DFT results

Task: estimate the HSE06 result for Pd2SnPbF12 (space group R-3m).
Answer: unit cell volume (hexagonal axes) 648.7 Å³ and number of atoms in the cell 48

Q: What does GFN1-xTB (tight binding) give for TiSi4C5 (space group P3m1)?
A: The unit cell volume (10 atoms) is 113.0 Å³.

Q: What does r²SCAN give for Ti4V7Al (space group P-3m1)?
A: The unit cell volume (12 atoms) is 186.7 Å³ and the volume per atom is 15.56 Å³.

Q: What does PBE give for Sn2CSi (space group R3m)?
A: The unit cell volume (hexagonal axes) is 269.5 Å³ and the number of formula units Z is 3.

Q: What does MACE-MPA-0 (machine-learned potential) give for AgAu3Hg2O8 (space group P-1)?
A: The unit cell volume (14 atoms) is 194.8 Å³.

Q: What does LDA give for Ba2Zn2AsSbF2 (space group P4mm)?
A: The unit cell volume (8 atoms) is 169.3 Å³.

Q: What does PBEsol give for IrAsTe (space group Pmn21)?
A: The unit cell volume is 122.1 Å³ and the number of formula units Z is 2.

Q: What does r²SCAN give for AuTe2S (space group Cm)?
A: The unit cell volume (Z = 2) is 217.0 Å³ and the volume per atom is 27.12 Å³.